Computed values

We ran r2SCAN on ScHf4P5 (R-3m) and found that its real part ε1 of the complex permittivity for 633 nm light is 0.32 and its dielectric loss factor ε″ at 633 nm wavelength is 8.0.
We ran r2SCAN on LaPd2PtP (P4/nmm) and found that its real part ε1 of the complex permittivity for 633 nm light is 2.8 and its dielectric loss factor ε″ at 633 nm wavelength is 14.
When Li3Sc3SnGe2 (P-62m) is calculated with r2SCAN, the real part ε1 of the complex permittivity for 633 nm light is 6.5 and the dielectric loss factor ε″ at 633 nm wavelength is 21.
We ran r2SCAN on La3Ni2Ge7 (Cmmm) and found that its real part ε1 of the complex permittivity for 633 nm light is -4.5 and its dielectric loss factor ε″ at 633 nm wavelength is 21.
We ran r2SCAN on In7Ga (Fm-3m) and found that its real part ε1 of the complex permittivity for 633 nm light is -43 and its dielectric loss factor ε″ at 633 nm wavelength is 16.
When Sr3Pt7Zn2 (R-3m) is calculated with r2SCAN, the real part ε1 of the complex permittivity for 633 nm light is -5.4 and the dielectric loss factor ε″ at 633 nm wavelength is 23.
We ran r2SCAN on PuGe3 (Pm-3m) and found that its real part ε1 of the complex permittivity for 633 nm light is -12 and its dielectric loss factor ε″ at 633 nm wavelength is 40.
When NiCuSn2 (P21/m) is calculated with r2SCAN, the real part ε1 of the complex permittivity for 633 nm light is -8.5 and the dielectric loss factor ε″ at 633 nm wavelength is 23.
We ran r2SCAN on CaIrZnSn (C2/m) and found that its real part ε1 of the complex permittivity for 633 nm light is -5.3 and its dielectric loss factor ε″ at 633 nm wavelength is 11.
We ran r2SCAN on CaPtGe2Si (I4mm) and found that its real part ε1 of the complex permittivity for 633 nm light is -3.0 and its dielectric loss factor ε″ at 633 nm wavelength is 14.
When Y4Se2S (R-3m) is calculated with r²SCAN+rVV10, the real part ε1 of the complex permittivity for 633 nm light is -3.2 and the dielectric loss factor ε″ at 633 nm wavelength is 7.4.
We ran r2SCAN on La2RhGa3 (Fmmm) and found that its real part ε1 of the complex permittivity for 633 nm light is -2.0 and its dielectric loss factor ε″ at 633 nm wavelength is 10.